Calculated properties

Crystal  Functional  Remark  Result  measured
gallium nitride with an AlNdO3 overlayer  r²SCAN with hybrid band edges  a learned potential made the glass; 4f levels left out  hole barrier 0.85 eV  -
4H-SiC with a Ga0.8Al0.2O1.5 overlayer  r²SCAN with hybrid band edges  a learned potential made the glass  hole barrier 2.715 eV  -
gallium nitride (0001) with a silicon nitride overlayer  r²SCAN with hybrid band edges  a learned potential made the glass; this method failed its lab check  hole barrier 0.37 eV; photoemission threshold 4.68 eV  the interface of GaN with Si3N4: valence band offset 0.4 eV (Si3N4's edge is the higher, (0001) face, type II alignment, on GaN (0001), photoemission)
crystalline Ir3Ru/alumina stack, with 7 interfacial O atoms per nm²  r²SCAN with HSE06 band edges  a learned potential made the glass; doubtful  hole barrier 2.073 eV  -
Sc on CdZnTe2(001)  r²SCAN with HSE06 band edges  this method failed a lab check: a barrier's change between two contacts on one III–V crystal; this method failed a lab check: a barrier's change between two nitrides or other such compounds on Si or Ge  hole barrier 1.39 eV  -
crystalline Ti3Ir/alumina stack, with 2 interfacial O atoms per nm²  r²SCAN with HSE06 band edges  a learned potential made the glass; doubtful  hole barrier 4.339 eV  -
crystalline MoPt/alumina stack, with 2 interfacial O atoms per nm²  r²SCAN with HSE06 band edges  a learned potential made the glass; doubtful  hole barrier 3.618 eV  -
crystalline Zn3Ru/hafnium silicate stack, with 4.5 interfacial O atoms per nm²  r²SCAN with HSE06 band edges  a learned potential made the glass; doubtful  hole barrier 3.719 eV  -
titanium trialuminide–AlGaN2(0001) interface  r²SCAN with HSE06 band edges  this method failed its lab check  hole barrier 2.88 eV  -
Co3Ir/alumina stack  r²SCAN with HSE06 band edges  a learned potential made the glass; doubtful  hole barrier 3.61 eV  -
largely disordered Ta3La/hafnium oxide stack, with 7 interfacial O atoms per nm²  r²SCAN with HSE06 band edges  a learned potential made the glass; doubtful  hole barrier 4.406 eV  -
amorphous Al0.7Ca0.3O1.35 on 4H-SiC  r²SCAN with hybrid band edges  a learned potential made the glass  hole barrier 2.831 eV  -